Calculated properties

IrGdGe₂ in No. 71 by r2SCAN => conventional cell volume 613.8 Å³, number of atoms in the cell 32
CsBCl₄ in No. 62 by r2SCAN+rVV10 => conventional cell volume 666.2 Å³, number of formula units Z 4
Zn4SeS3 in Cm by PBEsol => conventional cell volume 320.3 Å³, number of formula units Z 2, volume per atom 20.02 Å³
Ru₆Dy₂Ca₃NaSi₆ in No. 99 by r2SCAN => conventional cell volume 369.5 Å³, number of atoms in the cell 18
Si₃As₄ in No. 215 by PBE => conventional cell volume 154.9 Å³, number of formula units Z 1, volume per atom 22.13 Å³
WVCN in No. 156 by PBE => conventional cell volume 38.81 Å³, number of atoms in the cell 4
HfGd₂S₅ in No. 62 by r2SCAN => conventional cell volume 658.2 Å³, number of formula units Z 4
Rb3MgI5 in I4/mcm by r2SCAN+rVV10 => conventional cell volume 1531 Å³, number of formula units Z 4